monoclinic Ti-Au compound TiAu₆ [#12] was studied in r²SCAN, where its unit cell volume equals 480.8 Å³, its number of formula units Z equals 4 and its volume per atom equals 17.17 Å³.
YSc4AlN6 [Cm] was studied in PBEsol, where its unit cell volume equals 271.9 Å³, its number of atoms in the cell equals 24 and its volume per atom equals 11.33 Å³.
Within r²SCAN, Ca2BiCl [P63/mmc] is found to have a unit cell volume (8 atoms) of 249.1 Å³.
tetragonal nickel lead germanide (Ni₅PbGe) [#123] was studied in HSE06, where its unit cell volume (7 atoms) equals 91.98 Å³ and its volume per atom equals 13.14 Å³.
Within r2SCAN+rVV10, orthorhombic AlCdSbTe [#31] is found to have a unit cell volume of 252.5 Å³ and a number of atoms in the cell of 8.
trigonal ordered Sc₀.₅Ga₀.₂₅Al₀.₂₅N [#156] was studied in r²SCAN, where its unit cell volume (8 atoms) equals 100.8 Å³ and its volume per atom equals 12.60 Å³.
Within r²SCAN, rhombohedral scandium hafnium nitride (ScHf₁₀N₁₂) [#160] is found to have a unit cell volume (hexagonal axes) of 812.1 Å³ and a number of atoms in the cell of 69.
LaBiGa2O6 [P4/mmm] was studied in PBE, where its unit cell volume (10 atoms) equals 119.4 Å³.
Within MACE-MPA-0 (a learned potential that was trained on PBE), at its own relaxed structure and not DFT's, CY₂ electride [#166] is found to have a unit cell volume (hexagonal axes, 9 atoms) of 210.1 Å³ and a volume per atom of 23.34 Å³.
hexagonal Ru-Ir compound Ru₃Ir [#187] was studied in MACE-MPA-0 (machine-learned potential), where its unit cell volume equals 55.91 Å³ and its number of atoms in the cell equals 4.
orthorhombic copper vanadium oxide (CuVO₃) [#63] was studied in PBEsol, where its unit cell volume (20 atoms) equals 273.3 Å³.
HP-Bi₂O₃ was studied in r2SCAN+rVV10+SOC, where its unit cell volume equals 312.8 Å³, its number of formula units Z equals 4 and its volume per atom equals 15.64 Å³.
rhombohedral Lu-Ta-Re-Os compound LuTa₃ReOs₃ [#166] was studied in r²SCAN, where its unit cell volume (hexagonal axes, 24 atoms) equals 394.3 Å³ and its volume per atom equals 16.43 Å³.
Within r2SCAN+rVV10, monoclinic C₈H₂₄Cl₂N₄ [#14] is found to have a unit cell volume of 647.5 Å³ and a number of formula units Z of 2.
trigonal indium aluminum nitride (InAl₂N₃) [#156] was studied in PET-OMAD-S (machine-learned potential), where its unit cell volume (6 atoms) equals 72.48 Å³.
Within HSE06, rhombohedral GeLu₄O₁₄Sn₃ [#166] is found to have a unit cell volume (hexagonal axes) of 795.7 Å³ and a number of formula units Z of 3.